crystal	symmetry	functional	result
MgHf3P4	Pm-3m, no. 221	HISS	cell volume 143.5 Å³; number of atoms in the cell 8
KCrVBr6	P-31c	r2SCAN+U+rVV10	cell volume 545.9 Å³; number of formula units Z 2; volume per atom 30.33 Å³
Ca4Ni4Pb	C2/m, no. 12	DFT-PBEsol	cell volume (Z = 2) 377.7 Å³
NiIr2Zn3	Cmmm, no. 65	DFT (r2SCAN)	cell volume 155.6 Å³; number of atoms in the cell 12
Sb (antimony)	Pm-3m, no. 221	DFT (r2SCAN)	cell volume 29.62 Å³; number of atoms in the cell 1
SrCaSi	Pnma, no. 62	r2SCAN+rVV10	cell volume (Z = 4) 359.3 Å³; volume per atom 29.94 Å³
β-germanium nitride	P63/m, no. 176	DFT-PBE	cell volume 180.1 Å³; number of formula units Z 2; volume per atom 12.86 Å³
Na2InBiI6	R3, no. 146	hybrid DFT (HSE06)	cell volume (hexagonal axes, 30 atoms) 1282 Å³; volume per atom 42.73 Å³
TaNbMoS5Se	P1, no. 1	rVV10	cell volume (9 atoms) 178.9 Å³
Cu3Ga7	Im-3m	DFT (r2SCAN)	cell volume 632.4 Å³; number of atoms in the cell 40
Mg2C3 (magnesium sesquicarbide)	Pnnm, no. 58	AM05	cell volume 125.4 Å³; number of atoms in the cell 10
Sc4TlS2	Cmcm, no. 63	DFT (r2SCAN)	cell volume (Z = 4) 576.8 Å³
ZnPdScF7	P-1, no. 2	DFT (r2SCAN)	cell volume (Z = 8) 1046 Å³
rhombohedral bismuth selenide	-	vdW-DF3-opt2	cell volume (hexagonal axes, Z = 3) 432.8 Å³; volume per atom 28.85 Å³
HfCrB4	Cmmm, no. 65	DFT (r2SCAN)	cell volume 213.1 Å³; number of formula units Z 4
Ni4Nb2O9	C2/c, no. 15	r2SCAN+U	cell volume 638.4 Å³; number of formula units Z 4
TiNb5	C2/m, no. 12	r2SCAN-L	cell volume (Z = 2) 215.5 Å³
SrCaAuP	F-43m, no. 216	DFT (LDA)	cell volume 363.8 Å³; number of atoms in the cell 16
AgBiCr2O8	I-4	DFT-PBEsol	cell volume (24 atoms) 293.4 Å³
LaFe3Si	P4/nmm, no. 129	DFT-PBE	cell volume (10 atoms) 169.7 Å³
In6AsSb5	Pmm2, no. 25	DFT (r2SCAN)	cell volume (12 atoms) 409.2 Å³; volume per atom 34.10 Å³
TaNbTe4	P-3m1, no. 164	PBE+D3(BJ)	cell volume 305.0 Å³; number of formula units Z 2
VNiB	F-43m, no. 216	DFT (r2SCAN)	cell volume (Z = 4) 125.2 Å³
MoOCl2 (molybdenum oxydichloride)	C2/m, no. 12	r2SCANh	cell volume (16 atoms) 323.2 Å³
Mg4AuCu	I422, no. 97	DFT (LDA)	cell volume 213.1 Å³; number of atoms in the cell 12
YCl3 (yttrium chloride)	C2/m, no. 12	PBE+D3	cell volume (16 atoms) 483.8 Å³; volume per atom 30.24 Å³
Ba2SrIrS6	Fm-3m, no. 225	DFT (r2SCAN)	cell volume (40 atoms) 1051 Å³; volume per atom 26.26 Å³
Hf4TiN5	R-3m, no. 166	DFT (r2SCAN)	cell volume (hexagonal axes) 336.0 Å³; number of formula units Z 3
CuSiO	C2	DFT (r2SCAN)	cell volume (Z = 50) 2154 Å³
Heusler ScPt2In	-	DFT (r2SCAN)	cell volume (Z = 4) 280.6 Å³
MgZn4Se5	I-4, no. 82	DFT (r2SCAN)	cell volume 468.2 Å³; number of formula units Z 2
RuCuGaAl	F-43m, no. 216	hybrid DFT (HSE06)	cell volume 212.2 Å³; number of atoms in the cell 16; volume per atom 13.26 Å³